Computed values

At the r²SCAN with HSE06 band edges level, 4H-SiC(0001̄) with an Yb overlayer (remark: this method failed its lab check) shows an n-SBH of 2.17 eV and a p-SBH of 0.96 eV. At the r2SCAN level, an orthorhombic NdNi₂In(001) slab [Pmma, no. 51] (outermost layer In, subsurface Nd) shows a specific surface energy of 0.8 J/m^2. According to r²SCAN+rVV10 with HSE06 band edges, SnS₂(0001) [P3̄m1]/ZrO₂(101) [P4₂/nmc] has a valence-band edge of SnS₂ above that of ZrO₂ of 0.419 eV and a conduction-band edge of SnS₂ above that of ZrO₂ of -2.99 eV. At the r2SCAN level, tetragonal NiPd₂Al₃ [P4/mmm, no. 123] shows a Ni 3d electron count per atom (filled states) of 9.0, an occupied Ni 3d band centre relative to E_F of -2.27 eV, a Pd 4d electron count per atom (filled states) of 9.4, an occupied Pd 4d band centre relative to E_F of -4.19 eV, an Al 3p electron count per atom (filled states) of 2.3 and an occupied Al 3p band centre relative to E_F of -4.42 eV. At the RPA@PBEsol level, L12 CrPt₃ [Pm3̄m, no. 221] (remark: doubtful: it includes the strain energy of another functional's geometry) shows a heat of formation of -0.3 eV per atom. According to r2SCAN, monoclinic Na₃PaNp₂N₆ [C2/m, no. 12] has a heat of formation of -1.2 eV per atom. According to r2SCAN, Ta3Nb2C4N [C2/m] has a modulus of rigidity (G) of 206 GPa and a Young's modulus E of 509 GPa. According to r2SCAN, tetragonal Ta₂Mo [I4/mmm, no. 139] has a calculated density of 14.81 g cm⁻³, an energy relative to competing phases of -2 meV/atom, a cohesion energy of 7.34 eV per atom and a DOS at E_F of 0.92 per eV per atom. According to r²SCAN+rVV10 with HSE06 band edges, a vertical MoTeS/WSSe heterostructure of monolayers has a conduction-band edge of MoTeS above that of WSSe of -1.36 eV. At the r²SCAN+rVV10 level, a CrB(111) [Cmcm]/Ba₂ZrS₄(001) [I4/mmm] stack (remark: this method failed a lab check: work of separation) shows a work of separation W_sep of 1.10 J/m^2. At the r²SCAN and r²SCAN+rVV10 level, hexagonal Mo₃Te₄Se₂ [P6̄m2, no. 187] shows an electronic contribution to the dielectric constant of 14.1, a vibrational part of the static dielectric constant of 0.85, an index of refraction of 3.76, a birefringence of 1.633, a sub-gap reflectivity R of 0.336 and an electronic polarizability of 43.2 Å³ per formula unit. At the r2SCAN level, orthorhombic Sc₃AsO₇ [C222₁, no. 20] shows a maximum thickness-shear-mode (TSM) coupling coefficient k² of 0.6 %, a maximum e_31,f of 0.55 C m⁻² and a highest figure of merit for piezoelectric energy harvesting of 1.5 GPa. At the HSE06+SOC level, triclinic LiMoS₂ [P1̄, no. 2] shows a thermopower of the undoped material at 900 K assuming DOS-proportional scattering of -627 uV/K. At the r²SCAN+rVV10 level, hexagonal Zr₄Al₅C₇ [P6₃/mmc, no. 194] shows a reflectance difference between polarizations at 633 nm of 20 points. At the r2SCAN level, monoclinic CoRh₂Pt₈ [C2/m, no. 12] shows a main component V_zz of the EFG tensor at Co of -1.18 ×10²¹ V/m², an absolute value of eQV_zz/h at the cobalt nucleus of 12.0 MHz, a highest Co NQR frequency of 2.54 MHz and a main component V_zz of the EFG tensor at Rh of -0.77 ×10²¹ V/m². At the r2SCAN level, Ca5AuIn4 [P4/mmm] shows a ρλ product along the least favorable axis of 18.2 ×10⁻¹⁶ Ω m².